r²SCAN predicts that a KDy(SO4)2·H2O(011) slab (space group P21/c) (H-terminated, with 2 O (out of O2H), half a plane of K2O2H2, H (out of O2H) and O beneath) has a Δz of surface H (positive away from the slab center) of -0.72 Å.
r²SCAN gives the (110) surface of Ho2NiSn6 (space group Cmmm) (ending in Sn over Ho) a Δz of surface Sn (positive away from the slab center) of -0.06 Å.
r2SCAN+rVV10 gives a Cd2SSe2Zn(310) slab (space group Cmc21) (CdSe-terminated, with CdZnSeS beneath) a Δz of surface Cd (positive away from the slab center) of -0.58 Å and a Δz of surface Se (positive away from the slab center) of 0.22 Å.
r²SCAN gives a NiYb(001) slab (space group Pnma) (NiYb-terminated, with NiYb beneath) a Δz of surface Yb (positive away from the slab center) of -0.05 Å and a Δz of surface Ni (positive away from the slab center) of -0.34 Å.
r2SCAN+rVV10 gives an As2Ba2Ge(11-1) slab (space group P21/c) (As-terminated, with Ba beneath) a Δz of surface As (positive away from the slab center) of -0.08 Å.
r2SCAN+U predicts that an O7P2V(100) slab (space group P21) (O-terminated, with O beneath) has a Δz of surface O (positive away from the slab center) of 0.12 Å.
r²SCAN predicts that an InAsO4·H2O(001) slab (space group P-1) (O-terminated, with O and InH beneath) has a Δz of surface O (positive away from the slab center) of -0.09 Å.
r²SCAN gives an Al4AuGe2Sc(10-11) slab (space group R-3m) (terminated by half a plane of Sc, with Al beneath) a Δz of surface Sc (positive away from the slab center) of -0.48 Å.
r2SCAN+rVV10 gives an inverse perovskite InLa3N(111) slab (terminated by half a plane of N, with La3In beneath) a Δz of surface N (positive away from the slab center) of -0.65 Å.
r²SCAN predicts that a CoFe3(001) slab (space group Cmcm) (CoFe3-terminated, with CoFe3 beneath) has a Δz of surface Fe (positive away from the slab center) of 0.01 Å and a Δz of surface Co (positive away from the slab center) of -0.07 Å.
r2SCAN+rVV10 gives a C4H16I4N2O2Pb(001) slab (space group P21/c) (terminated by I (out of HI), with H, H (out of HI) and H beneath) a Δz of surface I (positive away from the slab center) of -0.35 Å.
r²SCAN predicts that an Au2InSn(011) slab (space group Pmmn) (Sn-terminated, with 2 Au beneath) has a Δz of surface Sn (positive away from the slab center) of 0.11 Å.
r2SCAN+rVV10 predicts that a Nb2Se9(1-10) slab (space group P-1) (Se-terminated, with Se and Se beneath) has a Δz of surface Se (positive away from the slab center) of 0.01 Å.
r²SCAN predicts that the (01-11) surface of Yb2O2(CN2) (space group P-3m1) (ending in O over N) has a Δz of surface O (positive away from the slab center) of -0.02 Å.
r2SCAN+rVV10 gives a NdTe2Tl(0001) slab (space group R-3m) (terminated by half a plane of Tl, with Te beneath) a Δz of surface Tl (positive away from the slab center) of -0.38 Å.
r²SCAN predicts that a BaIn4(101) slab (space group I4/mmm) (terminated by half a plane of Ba, with In beneath) has a Δz of surface Ba (positive away from the slab center) of -0.41 Å.
r²SCAN predicts that an As2Rh5Sr(011) slab (space group Immm) (terminated by half a plane of Sr, with Rh beneath) has a Δz of surface Sr (positive away from the slab center) of -0.34 Å.
r²SCAN gives a B4Nb3(101) slab (space group Immm) (B-terminated, with Nb and B beneath) a Δz of surface B (positive away from the slab center) of -0.15 Å.
r²SCAN gives an inverse perovskite Ca3OPb(100) slab (terminated by half a plane of Ca2O, with CaPb beneath) (remark: The ionisation energy lies outside the usual range, so it may be wrong) a Δz of surface Ca (positive away from the slab center) of -0.19 Å and a Δz of surface O (positive away from the slab center) of -0.17 Å.
r2SCAN+rVV10 predicts that a Cl4Cs3NpO2(100) slab (space group C2/c) (terminated by half a plane of Cs, with Cl beneath) has a Δz of surface Cs (positive away from the slab center) of -0.14 Å.
r²SCAN gives the (10-10) surface of YPtIn (space group P-62m) (ending in Y over Pt) a Δz of surface Y (positive away from the slab center) of -0.25 Å.
r²SCAN gives a SbZr2(110) slab (space group I4/mmm) (terminated by half a plane of Zr, with ZrSb beneath) a Δz of surface Zr (positive away from the slab center) of -0.10 Å.
r²SCAN gives a S2Sr(112) slab (space group I4/mcm) (S-terminated, with Sr2S2 beneath) a Δz of surface S (positive away from the slab center) of -0.01 Å.
r2SCAN+rVV10 predicts that an As4CdGa2Sn(001) slab (space group I-42m) (terminated by half a plane of Ga, with 2 As beneath) has a Δz of surface Ga (positive away from the slab center) of -1.23 Å.
r²SCAN gives an AgAlGe2O6(110) slab (space group C2/c) (O-terminated, with Ag beneath) a Δz of surface O (positive away from the slab center) of -0.25 Å.
r²SCAN gives the (311) surface of RhSn2 (space group Cmce) (ending in Sn over 2 Sn) a Δz of surface Sn (positive away from the slab center) of 0.14 Å.
r2SCAN+rVV10 predicts that a HgMg2Se5Zn2(001) slab (space group I-4m2) (terminated by half a plane of Hg, with Se beneath) has a Δz of surface Hg (positive away from the slab center) of -1.25 Å.
r2SCAN+rVV10 predicts that an Al2Se2SrTe2(011) slab (space group Cccm) (TeSe-terminated, with SrAl2 beneath) has a Δz of surface Se (positive away from the slab center) of 0.01 Å and a Δz of surface Te (positive away from the slab center) of 0.24 Å.
r2SCAN+rVV10 predicts that an AgIn2SbTe2(116) slab (space group I-4m2) (AgIn2SbTe2-terminated, with AgIn2SbTe2 beneath) has a Δz of surface In (positive away from the slab center) of -0.63 Å, a Δz of surface Ag (positive away from the slab center) of -0.69 Å and a Δz of surface Sb (positive away from the slab center) of 0.28 Å.
r2SCAN+U predicts that a Ba2CrO4(010) slab (space group P21/c) (terminated by half a plane of Ba2O2, with Ba, pattern: 2 of 2 that end so beneath) has a Δz of surface Ba (positive away from the slab center) of -0.19 Å and a Δz of surface O (positive away from the slab center) of -0.12 Å.
r²SCAN gives a NaCl-type CTh(110) slab (terminated by half a plane of CTh, with CTh beneath) a Δz of surface Th (positive away from the slab center) of -0.27 Å and a Δz of surface C (positive away from the slab center) of -0.42 Å.
r2SCAN+U gives a B2O4V(100) slab (space group C2/c) (B-terminated, with O beneath) a Δz of surface B (positive away from the slab center) of -0.30 Å.